RPA, on RPBE's structures gives the (110) facet of B2 PdBe in Pm-3m (sites: 1) an adsorption energy of H in the RPA of -0.45 eV.